Crystal  Space group  System  Method  tin isomer shift referenced to SnO2 or CaSnO3 [mm/s]  QS(Sn) [mm/s]  Electric field gradient Vzz at Sn [×10²¹ V/m²]  EFG asymmetry (Sn)
Sc6PdSn2  P-62m  119Sn Mössbauer spectrum  r²SCAN  1.80  -1.29  15.6  0.00
As1 Pd8 Sn2  P4/mmm, tetragonal  Sn-119 Mossbauer data  r²SCAN  1.64  0.06  -0.77  0.00